Calculated properties

1. Y4Pt2Zn5 (P2/m, #10): r²SCAN unit cell volume 233.3 Å³, number of formula units Z 1